DFT results

| formula | symmetry | functional | cell volume V (56 atoms) [Å³] | volume per atom [Å³] |
|---|---|---|---|---|
| In3S4 | #227 | DFT-r2SCAN | 1350 | 24.10 |